* YSc2Au4In in R-3m: r2SCAN resistivity times mean free path along worst axis 22.8 ×10⁻¹⁶ Ω m²
* Ac2UNpN6 in Fm-3m: r2SCAN shifted to the HSE06 gap refractive index at long wavelengths 3.18, electronic permittivity 10.1, refractive index at 589 nm 4.10, onset of direct absorption at 1 per μm 1.83 eV, computed onset above band gap 0.17 eV, onset of direct absorption at 10 per μm 2.15 eV
* BaAuSb3 in P21/m: r2SCAN+rVV10 formation energy -0.55 eV/atom
* trirutile Ta2VO6, (001) in-plane biaxial strain of +1%: EV93 (remark: not the ground state) onset of strong absorption (10 per μm) 1.027 eV, reflectance at 589 nm 13.90 %, refractive index at 589 nm 1.940, extinction coefficient at 589 nm 0.608, refractive index at 193 nm 2.039, extinction coefficient at 193 nm 1.372
* SrFe3(PO4)3 in Imma: r2SCAN+U distance to the next valence band of its spin 0.00 eV
* Y3FeNi in C2/m: r2SCAN largest atomic moment 2.58 μB, magnetisation 0.00 T, size of the spin polarisation at Fermi level 0.00 %, lead of parallel spins over the best other order -32 meV per magnetic atom
* RbCoNbSe3 in P21/m: r2SCAN energy above hull 35 meV/atom, cohesive energy 4.20 eV/atom, density 5.35 g/cm³
* Ti2TaW6 in C2/m: r2SCAN interband ε2 (0.5 eV) 104, interband ε2 (0.75 eV) 67, interband ε2 (1 eV) 49, interband ε2 (1.25 eV) 38, interband ε2 (1.5 eV) 29, interband ε2 (2 eV) 24
* Sc5InGa2 in I4/mcm: r2SCAN states at the Fermi level per eV per atom of its element (Sc 3d) 0.73, states at the Fermi level per eV per atom of its element (In 5s) 0.005, states at the Fermi level per eV per atom of its element (In 5p) 0.082, states at the Fermi level per eV per atom of its element (Ga 4s) 0.016, states at the Fermi level per eV per atom of its element (Ga 4p) 0.19
* KCeMnWO6 in R3m: r2SCAN+U energy above hull 71 meV/atom, density 6.45 g/cm³
* orthorhombic YBO3(100) deposited on TiO2(110) [P42/mnm]: r2SCAN+rVV10 with HSE06 band edges valence offset (film less substrate) -0.254 eV, conduction offset (film less substrate) 3.49 eV
* Rb2CuBr2Cl2 in Cmce: r2SCAN+rVV10 formation energy -1.53 eV/atom